Calculated properties

crystal  space group  system  theory  remark  result  expt.
BaSrSb₂As₂  Pm, #6  -  GGA-PBEsol  -  lattice constant a 4.488 Å; lattice constant b 4.262 Å; lattice constant c 9.467 Å; density 5.804 g/cm³; mean distance to the nearest neighbour 2.912 Å; β of the conventional cell 102.4 °  -
KYCl₄  P2/c, #13  -  HSE06 hybrid DFT  -  calculated least direct gap 6.28 eV; calculated band gap with spin-orbit coupling 6.18 eV  -
ScRuPdIn  F4̄3m, #216  -  r2SCAN meta-GGA  -  wavelength (dip in reflectance) 600 nm; reflectance (dip in reflectance) 44 %  -
Mg₂RhH₅  P4/nmm, #129  -  r2SCAN meta-GGA  has imaginary modes; without LO-TO splitting  highest zone-center phonon 2017 cm⁻¹  -
Y₄GaCBi  Cmcm, #63  (001) face, 2 Y termination above Y₂GaCBi  r2SCAN meta-GGA  -  work function 3.04 eV  -
LaNdOs2P2O2  P4mm  -  r2SCAN meta-GGA  -  formation energy -2.05 eV per atom  -
AgPdO₃  Cmmm, #65  -  r2SCAN meta-GGA  -  elastic constant (C44) 12.5 GPa; elastic constant (C55) 42.0 GPa; elastic constant (C66) 95.1 GPa  -
Tl₃Co(NO₂)₆  Fm3̄, #202  -  r²SCAN+SOC  -  valence spin splitting 0.00 meV; valence spin splitting coefficient α 0.00 eV Å; conduction spin splitting 0.00 meV; conduction spin splitting coefficient α 0.00 eV Å  -
W₃ZrS₇Te  P3m1, #156  biaxially strained by +0.8% in the (0001) plane  r²SCAN+D3(BJ)  -  strain normal to the (0001) plane -0.296 %  -
Ca₃Mn₂Si₃O₁₂  I4₁/a, #88  (110) face, a half layer of O termination above 3 O, from the bulk band edges  HSE06 hybrid DFT  -  surface electron affinity 3.81 eV  -
La₂MnC₄  Ibam, #72  -  r2SCAN meta-GGA  -  field gradient Vzz (La) 5.67 ×10²¹ V/m²; field gradient's asymmetry (La) 0.62; quadrupole coupling size (La) 28.3 MHz; highest NQR line (La) 5.81 MHz; field gradient Vzz (Mn) 4.49 ×10²¹ V/m²; field gradient's asymmetry (Mn) 0.32  -
Mg₂IrAl  P6₃/mmc, #194  -  r2SCAN meta-GGA  -  colour CIELAB (L*) 74; colour CIELAB (a*) -2; colour CIELAB (b*) -8; colour CIELAB (C*) 9  -
Pt₃Ag₂Cu  P3̄m1, #164  uniaxial strain ∥ [112̄0]: +2%  PET-MAD-S 1.6 (machine-learned potential)  -  lowest optical phonon at the zone centre (negative if imaginary) 28.66 cm⁻¹  -
CaMnS₂O₈  C2/m, #12  -  MACE-MPA-0 (machine-learned potential)  -  volume 13.7 Å³ per atom  -
Mn₇Ir  I4/mmm, #139  -  r2SCAN meta-GGA  doubtful  lowest optical phonon at the zone centre (negative if imaginary) 116.8 cm⁻¹  -
HfTaN₃  Pnma, #62  -  r2SCAN meta-GGA  -  electron density of states mass 1.3 m_e; effective density of conduction states at 300 K 3.9e+19 per cm³; distance to the next conduction band 0.54 eV; hole mass 0.50 m_e; hole density of states mass 0.56 m_e; effective density of valence states at 300 K 1e+19 per cm³  -
amorphous HfAl2O5  -  I on O's site, mean over sites  HSE06 hybrid DFT  this method missed its lab check; a learned potential made the glass  vertical level above valence band (charge -1 to 0) 3.37 eV; vertical level below conduction band (charge -1 to 0) 2.41 eV  -
AgNiP  I4/mmm, #139  -  HSE06 hybrid DFT  -  calculated band gap 0.00 eV  -
La₂MoO₆  C2/c, #15  temperature: 300  Boltzmann equation in PET-MAD, on a structure that the potential relaxed and DFT didn't  -  share of the lattice thermal conductivity that is tunnelling between modes at 300 K by the Boltzmann equation in a learned potential 38.66 %; share of the heat-carrying phonons' scattering that is by four-phonon collisions at 300 K by the Boltzmann equation in a learned potential 11.4 %; free path beyond which half of the heat is carried at 300 K by the Boltzmann equation in a learned potential 7.9 nm; lattice thermal conductivity along a at 300 K by the Boltzmann equation in a learned potential 1.28 W/(m K); lattice thermal conductivity along b at 300 K by the Boltzmann equation in a learned potential 1.29 W/(m K); lattice thermal conductivity along c at 300 K by the Boltzmann equation in a learned potential 1.50 W/(m K)  -
Fe₅Pt₂Pd₂Ni  P4mm, #99  -  PBEsol+DMFT  -  largest lasting moment of a d shell in the paramagnet 2.696 μB; largest instantaneous moment of a d shell 2.869 μB  -
Ni₅Ir₂Zn  Fmm2, #42  -  r2SCAN meta-GGA  -  electrons per atom (filled shells, Ni 3d) 8.8; band centre from the Fermi level (filled shells, Ni 3d) -2.12 eV; electrons per atom (filled shells, Ir 5d) 8.1; band centre from the Fermi level (filled shells, Ir 5d) -3.67 eV; electrons per atom (filled shells, Zn 3d) 10; band centre from the Fermi level (filled shells, Zn 3d) -7.45 eV  -
Cd₃BeSe₄  P4̄3m, #215  p-type conduction  HSE06+SOC  -  Seebeck coefficient at 900 K (doping 1e+18 per cm³) 746 μV/K; Seebeck coefficient at 900 K (doping 1e+19 per cm³) 547 μV/K; Seebeck coefficient at 900 K (doping 1e+20 per cm³) 352 μV/K; Seebeck coefficient at 900 K (doping 1e+21 per cm³) 175 μV/K  -
TeSe₂  C2, #5  -  r²SCAN+rVV10  -  switching barrier upper bound 23.9 meV/atom; polar well depth upper bound 23.9 meV/atom; ideal switching field upper bound 3.3 MV/cm; non-polar reference's energy above the crystal 23.9 meV/atom  -
Ca₃Cu₃Ag  C2/m, #12  -  r2SCAN meta-GGA  -  calculated band gap 0.00 eV  -
BiPdSe  P213  (100) surface  r²SCAN+rVV10  -  work function 4.61 eV  -
zircon-type LuCrO₄  -  -  HSE06 hybrid DFT  -  formation energy -2.53 eV per atom  -
KIn(CO₃)₂  R3̄, #148  -  r²SCAN shifted to the HSE06 gap  -  refractive index at long wavelengths 1.62; electronic permittivity 2.61; refractive index at 589 nm 1.63; birefringence at long wavelengths 0.169; birefringence at 589 nm 0.179; Abbe number 56  -
CaMgCl4  P2/m  -  r²SCAN+rVV10  -  shear modulus 19 GPa; Young's modulus 47 GPa  -
ScAl2F9  P-3m1  (01-11) surface, ending in half a plane of F over F and ScAl2F6, from the bulk band edges  HSE06 hybrid DFT  -  surface ionization energy 12.50 eV  -
spinel Ag₂WO₄  -  -  revTPSS  -  formation energy -1.11 eV per atom  Ag2WO4 (phase not stated): formation enthalpy = -221.2 kcal/mol, or -1.37 eV/atom (298 K)
Ca₂Au₄GaAl₃  P4̄m2, #115  -  r2SCAN meta-GGA  -  states at Fermi level with spin-orbit coupling 0.39 per eV per atom  -
Y3IrCu2Al3  P-62m  -  r2SCAN meta-GGA  -  permittivity at 633 nm (ε1) 2.7; permittivity at 633 nm (ε2) 13  -